DFT results

## Au2SnSb (space group No. 123)
DFT-r2SCAN results
R at λ = 450 nm: 84 %
R at λ = 550 nm: 83 %
R at λ = 633 nm: 77 %
R at λ = 650 nm: 78 %

## MnRhAl2 (space group No. 123)
DFT-r2SCAN results
R at λ = 450 nm: 49 %
R at λ = 550 nm: 53 %
R at λ = 633 nm: 57 %
R at λ = 650 nm: 57 %

## NbMnRhGa (space group F-43m)
DFT-r2SCAN results
R at λ = 450 nm: 53 %
R at λ = 550 nm: 56 %
R at λ = 633 nm: 56 %
R at λ = 650 nm: 54 %

## MgHf2Ru5B2 (space group No. 127)
DFT-r2SCAN results
R at λ = 450 nm: 45 %
R at λ = 550 nm: 45 %
R at λ = 633 nm: 45 %
R at λ = 650 nm: 45 %

## LaYCuSi3 (space group No. 69)
DFT-r2SCAN results
R at λ = 450 nm: 44 %
R at λ = 550 nm: 48 %
R at λ = 633 nm: 51 %
R at λ = 650 nm: 51 %

## Sc4SnTe4 (space group C2/m)
r2SCAN+rVV10 results
R at λ = 450 nm: 41 %
R at λ = 550 nm: 37 %
R at λ = 633 nm: 39 %
R at λ = 650 nm: 40 %

## BaAlBi2 (space group No. 129)
r2SCAN+rVV10 results
R at λ = 450 nm: 40 %
R at λ = 550 nm: 38 %
R at λ = 633 nm: 35 %
R at λ = 650 nm: 35 %

## Ca3Rh4Al12 (space group No. 194)
DFT-r2SCAN results
R at λ = 450 nm: 52 %
R at λ = 550 nm: 47 %
R at λ = 633 nm: 43 %
R at λ = 650 nm: 44 %